Simulation summary

Within WC, a sheet of W2S3Te (remark: doubtful) is found to have an electron affinity (EA) of 4.23 eV. Within r2SCAN, the (100) facet of Na2MgCl4 in No. 55 (terminated by Cl over Cl and Na, from the bulk band edges) is found to have a surface electron affinity (EA) of 2.02 eV. Within r2SCAN+rVV10, the (111) facet of CaY2Se2S2 in No. 10 (terminated by S over CaY2Se2, from the bulk band edges) is found to have a surface electron affinity (EA) of 3.64 eV. The (100) surface of CsCl-type CsI in Pm-3m (ending in half a plane of I over Cs, from the bulk band edges) was studied in r2SCAN+rVV10, where its surface electron affinity (EA) equals 2.54 eV. As measured, CsI (Pm-3m) has a surface electron affinity of 0.1 eV. The (110) facet of AgMg2AlS4 in No. 121 (terminated by S over 2 Mg, from the bulk band edges) was studied in HSE06, where its surface electron affinity (EA) equals 3.20 eV. A (100)-oriented slab of BiAlO3 (about 8 Å thick (on the ordered crystal's own axes), with La for the outermost Bi) was studied in r2SCAN, where its electron affinity (EA) equals 2.55 eV. The (001) surface of Cu2CoSnS4 in I-42m (ending in half a plane of Cu over 2 S, from the bulk band edges) was studied in HSE06, where its surface electron affinity (EA) equals 4.05 eV. Within r2SCAN, the (10-1) surface of Ca4GeN4 in P21/c (ending in Ge over N, from the bulk band edges) is found to have a surface electron affinity (EA) of 2.26 eV. Within HSE06, the (100) facet of CuZrF6 in No. 2 (terminated by half a plane of Cu over F, from the bulk band edges) is found to have a surface electron affinity (EA) of 5.39 eV. The (11-20) facet of Nd3FeGaSe7 in No. 173 (terminated by Nd over Nd and Se, from the bulk band edges) was studied in r2SCAN (remark: 4f levels left out), where its surface electron affinity (EA) equals 2.90 eV. Within HSE06, the (10-10) surface of Li8TaNb7O24 in R3 (ending in 4 O over Li4TaNb3O4, from the bulk band edges) is found to have a surface electron affinity (EA) of 4.04 eV. Within HSE06, the (100) facet of KClO3 in No. 62 (terminated by 2 O over K, from the bulk band edges) is found to have a surface electron affinity (EA) of 0.28 eV. Within r2SCAN, the (01-15) facet of Ba2CaV2O8 in No. 166 (terminated by O over 2 O, O and Ba2CaV2, from the bulk band edges) is found to have a surface electron affinity (EA) of 2.50 eV. The (010) facet of LiAsO3 in No. 15 (terminated by Li over half a plane of O and Li, from the bulk band edges) was studied in r2SCAN, where its surface electron affinity (EA) equals 3.72 eV. Within r2SCAN, the (010) facet of Mg4VN4 in No. 2 (terminated by Mg over Mg and 2 N, from the bulk band edges) is found to have a surface electron affinity (EA) of 3.71 eV. Within r2SCAN, the (010) facet of SrAu2SnS4 in No. 23 (15.2 Å film) is found to have a surface electron affinity (EA) of 4.07 eV.